First-principles data

Q: What does r2SCAN give for Sc3ZrAu4 [R-3m, no. 166]?
A: The elastic constant (C11) is 169 GPa, the elastic constant (C12) is 89.8 GPa, the elastic constant (C13) is 98.2 GPa, the elastic constant (C33) is 172 GPa, the elastic constant (C44) is 29.8 GPa and the elastic constant (C14) is -12.0 GPa.

Q: What does r2SCAN give for Cs4U3Mo3O20 [P1, no. 1]?
A: The elastic constant (C45) is -1.2 GPa, the elastic constant (C46) is 1.6 GPa and the elastic constant (C56) is -0.9 GPa.

Q: What does r2SCAN give for Cu3V(PO4)4 [Pm, no. 6]?
A: The elastic constant (C44) is 47.1 GPa, the elastic constant (C55) is 50.5 GPa, the elastic constant (C66) is 22.3 GPa, the elastic constant (C15) is 4.3 GPa, the elastic constant (C25) is -1.0 GPa and the elastic constant (C35) is 19.3 GPa.

Task: estimate the r2SCAN+rVV10 result for GeNTe [C2/m, no. 12].
Answer: elastic constant (C46) 0.1 GPa

Q: What does r2SCAN give for YMg3Co [P21/m]?
A: The elastic constant (C11) is 86.0 GPa, the elastic constant (C12) is 21.6 GPa, the elastic constant (C13) is 28.7 GPa, the elastic constant (C22) is 96.5 GPa, the elastic constant (C23) is 17.1 GPa and the elastic constant (C33) is 98.0 GPa.

Q: What does r2SCAN+U give for NiPdAlF6 [C2/c, no. 15]?
A: The elastic constant (C46) is -2.9 GPa.

Task: estimate the r2SCAN+rVV10 and HSE06 result for MnP2S6 [C2].
Answer: elastic constant (C11) 93.4 GPa, elastic constant (C12) 23.3 GPa, elastic constant (C13) 3.1 GPa, elastic constant (C22) 93.4 GPa, elastic constant (C23) 3.8 GPa and elastic constant (C33) 33.8 GPa

Q: What does r2SCAN give for NbFe4Al [F-43m, no. 216]?
A: The elastic constant (C11) is 253 GPa, the elastic constant (C12) is 102 GPa and the elastic constant (C44) is 112 GPa.

Task: estimate the r2SCAN+rVV10 result for C11H9ClN2 [P-1].
Answer: elastic constant (C45) -1.1 GPa, elastic constant (C46) -0.4 GPa and elastic constant (C56) -1.0 GPa

Q: What does r2SCAN give for Cr4SiSe8 [F-43m, no. 216]?
A: The elastic constant (C11) is 89.9 GPa, the elastic constant (C12) is 38.9 GPa and the elastic constant (C44) is 33.2 GPa.

Q: What does r2SCAN give for Mg3FeRh4 [Pmmm, no. 47]?
A: The elastic constant (C11) is 228 GPa, the elastic constant (C12) is 101 GPa, the elastic constant (C13) is 104 GPa, the elastic constant (C22) is 254 GPa, the elastic constant (C23) is 73.4 GPa and the elastic constant (C33) is 247 GPa.

Q: What does r2SCAN give for VW5Mo6 [Immm, no. 71]?
A: The elastic constant (C11) is 462 GPa, the elastic constant (C12) is 176 GPa, the elastic constant (C13) is 225 GPa, the elastic constant (C22) is 515 GPa, the elastic constant (C23) is 173 GPa and the elastic constant (C33) is 460 GPa.

Task: estimate the r2SCAN+U result for CaLaCrTiO6 [Pc, no. 7].
Answer: elastic constant (C11) 328 GPa, elastic constant (C12) 135 GPa, elastic constant (C13) 130 GPa, elastic constant (C22) 304 GPa, elastic constant (C23) 111 GPa and elastic constant (C33) 335 GPa

Q: What does r2SCAN give for RhAsS [Pca21, no. 29]?
A: The elastic constant (C44) is 83.3 GPa, the elastic constant (C55) is 81.7 GPa and the elastic constant (C66) is 83.9 GPa.

Q: What does r2SCAN give for Gd3Ag2Al7 [R-3m, no. 166]?
A: The elastic constant (C11) is 169 GPa, the elastic constant (C12) is 38.6 GPa, the elastic constant (C13) is 53.8 GPa, the elastic constant (C33) is 175 GPa, the elastic constant (C44) is 61.0 GPa and the elastic constant (C14) is -3.1 GPa.

Q: What does r2SCAN+rVV10 give for C20H13ClS [P-1, no. 2]?
A: The elastic constant (C11) is 13.7 GPa, the elastic constant (C12) is 10.0 GPa, the elastic constant (C13) is 7.9 GPa, the elastic constant (C22) is 15.3 GPa, the elastic constant (C23) is 7.3 GPa and the elastic constant (C33) is 21.8 GPa.

Task: estimate the r2SCAN+rVV10 result for AgZnGaSe3 [Cm, no. 8].
Answer: elastic constant (C44) 24.6 GPa, elastic constant (C55) 22.8 GPa, elastic constant (C66) 15.1 GPa, elastic constant (C15) -2.1 GPa, elastic constant (C25) -6.7 GPa and elastic constant (C35) 7.6 GPa

Task: estimate the r2SCAN+U result for Cu2CoF6 [C2/m, no. 12].
Answer: elastic constant (C11) 74.4 GPa, elastic constant (C12) 34.2 GPa, elastic constant (C13) 42.8 GPa, elastic constant (C22) 243 GPa, elastic constant (C23) 45.9 GPa and elastic constant (C33) 105 GPa

Task: estimate the r2SCAN+rVV10 result for Cs3Ag3Ta2S8 [C2, no. 5].
Answer: elastic constant (C44) 8.1 GPa, elastic constant (C55) 8.6 GPa, elastic constant (C66) 8.0 GPa, elastic constant (C15) 1.2 GPa, elastic constant (C25) -0.8 GPa and elastic constant (C35) 2.2 GPa

Task: estimate the r2SCAN result for Zr4FeCoP2 [Pm, no. 6].
Answer: elastic constant (C11) 273 GPa, elastic constant (C12) 101 GPa, elastic constant (C13) 83.3 GPa, elastic constant (C22) 245 GPa, elastic constant (C23) 117 GPa and elastic constant (C33) 234 GPa

Task: estimate the r2SCAN result for La2ZnIn3 [Cm].
Answer: elastic constant (C11) 113 GPa, elastic constant (C12) 36.5 GPa, elastic constant (C13) 21.1 GPa, elastic constant (C22) 108 GPa, elastic constant (C23) 40.7 GPa and elastic constant (C33) 113 GPa

Task: estimate the r2SCAN result for ScNb3In2C2 [P3m1].
Answer: elastic constant (C11) 288 GPa, elastic constant (C12) 74.4 GPa, elastic constant (C13) 83.0 GPa, elastic constant (C33) 269 GPa, elastic constant (C44) 95.4 GPa and elastic constant (C14) 1.6 GPa

Q: What does r2SCAN+rVV10 give for Ba2OSe [P4/nmm, no. 129] (remark: elastically unstable)?
A: The elastic constant (C11) is 54.2 GPa, the elastic constant (C12) is 63.4 GPa, the elastic constant (C13) is 19.3 GPa, the elastic constant (C33) is 86.6 GPa, the elastic constant (C44) is 10.4 GPa and the elastic constant (C66) is 34.2 GPa.

Task: estimate the r2SCAN result for La2Ru [Pnma].
Answer: elastic constant (C11) 67.5 GPa, elastic constant (C12) 32.2 GPa, elastic constant (C13) 43.6 GPa, elastic constant (C22) 64.5 GPa, elastic constant (C23) 37.6 GPa and elastic constant (C33) 67.4 GPa

Q: What does r2SCAN give for Nb2VSe4 [C2/m, no. 12]?
A: The elastic constant (C46) is 11.8 GPa.

Task: estimate the r2SCAN result for Hf2FeGe2 [C2/m, no. 12].
Answer: elastic constant (C44) 87.1 GPa, elastic constant (C55) 77.7 GPa, elastic constant (C66) 99.9 GPa, elastic constant (C15) -7.9 GPa, elastic constant (C25) 8.9 GPa and elastic constant (C35) 6.9 GPa

Q: What does r2SCAN give for TiPd2Zn [Pmmn, no. 59]?
A: The elastic constant (C11) is 285 GPa, the elastic constant (C12) is 95.5 GPa, the elastic constant (C13) is 122 GPa, the elastic constant (C22) is 280 GPa, the elastic constant (C23) is 131 GPa and the elastic constant (C33) is 275 GPa.

Task: estimate the r2SCAN+rVV10 and r2SCAN result for ordered Mg0.25Cd0.75Te [Amm2, no. 38].
Answer: elastic constant (C11) 63.7 GPa, elastic constant (C12) 25.3 GPa, elastic constant (C13) 36.4 GPa, elastic constant (C22) 63.2 GPa, elastic constant (C23) 36.2 GPa and elastic constant (C33) 51.9 GPa

Q: What does r2SCAN+U give for SrNi(PO4)2 [C2/m, no. 12]?
A: The elastic constant (C46) is -14.2 GPa.

Q: What does r2SCAN give for Ni5Pt7 [Pmm2, no. 25]?
A: The elastic constant (C11) is 398 GPa, the elastic constant (C12) is 129 GPa, the elastic constant (C13) is 178 GPa, the elastic constant (C22) is 382 GPa, the elastic constant (C23) is 179 GPa and the elastic constant (C33) is 286 GPa.

Task: estimate the r2SCAN+rVV10 result for C11H20N2O3 [P1, no. 1].
Answer: elastic constant (C44) 10.3 GPa, elastic constant (C55) 5.6 GPa, elastic constant (C66) 10.7 GPa, elastic constant (C14) -0.8 GPa, elastic constant (C15) -0.9 GPa and elastic constant (C16) -2.6 GPa

Q: What does r2SCAN+rVV10 give for C16H20O [P21, no. 4]?
A: The elastic constant (C44) is 5.7 GPa, the elastic constant (C55) is 5.9 GPa, the elastic constant (C66) is 3.2 GPa, the elastic constant (C15) is 0.3 GPa, the elastic constant (C25) is 2.1 GPa and the elastic constant (C35) is -0.7 GPa.